First-principles data

1. Ti₂CS₂ in I4/mmm, No. 139: rVV10 unit cell volume 179.4 Å³, number of atoms in the cell 10, volume per atom 17.94 Å³
2. TeSe₃O₈ in Ama2, No. 40: PET-OMat-S+D3(BJ) (machine-learned potential) cell volume V 732.8 Å³, number of formula units Z 4
3. ordered Be₂Hf₀.₂₅Ti₀.₇₅ in Fmmm, No. 69: r2SCAN+SOC unit cell volume 566.4 Å³, number of atoms in the cell 48
4. MgCdZn3Te5 in R3m: DFT-PBEsol unit-cell volume (hexagonal axes) 906.8 Å³, number of atoms in the cell 30
5. Fe₃Pt₆NiAg₂ in C2/m, No. 12: DFT-PBE unit-cell volume 356.8 Å³, number of formula units Z 2
6. LiAg2Al in Fm-3m: PET-OMAD-S (machine-learned potential) cell volume 242.7 Å³, number of atoms in the cell 16
7. Ge₂SSe₃ in C2, No. 5: DFT (r2SCAN) cell volume 326.9 Å³, number of formula units Z 2
8. Hf₃Rh₄Zn in P4/mmm, No. 123: DFT (r2SCAN) cell volume (Z = 1) 130.1 Å³
9. MgCd3Se2Te2 in P3m1: PET-OMat-S (machine-learned potential) unit cell volume 519.5 Å³, number of formula units Z 2
10. bcc Ir: DFT-PBEsol volume of the unit cell 29.23 Å³, number of atoms in the cell 2
11. TaGe in Fm-3m, No. 225: DFT-PBEsol cell volume 141.1 Å³, number of formula units Z 4
12. CaNiSb2 in P4/nmm: SevenNet-0 (machine-learned potential) unit cell volume (8 atoms) 187.0 Å³, volume per atom 23.37 Å³